Simulation summary

When hexagonal ScRuGe (P-62m) is calculated with DFT-r2SCAN, the rms Fermi velocity is 4.17 10⁵ m/s and the ωp,max/ωp,min is 7.41.
We ran DFT-r2SCAN on monoclinic Ba4AlSi3 (C2/m) and found that its rms Fermi velocity is 2.53 10⁵ m/s.
When Y3In5 (Cmcm) is calculated with DFT-r2SCAN, the rms Fermi velocity is 4.60 10⁵ m/s.
We ran DFT-r2SCAN on orthorhombic TaNi3 (Pmmn) and found that its rms Fermi velocity is 3.17 10⁵ m/s.
When hexagonal NbMnSi (P-62m) is calculated with DFT-r2SCAN, the rms Fermi velocity is 1.79 10⁵ m/s and the majority-minus-minority spin difference in the squared Drude plasma frequency Δ(ω_p²) is 0.0 eV².
When A15 Nb3Pt (Pm-3n) is calculated with DFT-r2SCAN, the rms Fermi velocity is 1.81 10⁵ m/s.
We ran DFT-r2SCAN on rhombohedral Ti5Ru6Sb3 (R3m) and found that its rms Fermi velocity is 2.01 10⁵ m/s.
We ran DFT-r2SCAN on orthorhombic ThWB2 (Pnma) and found that its rms Fermi velocity is 2.36 10⁵ m/s.